crystal & space group & theory & result \\
\hline
MoNi2ZnP3 & P4/nmm & r2SCAN+rVV10 & conventional cell volume 179.2 Å³; number of formula units Z 2 \\
BaAg2VS4 & I222 & r2SCAN & conventional cell volume (Z = 2) 378.1 Å³ \\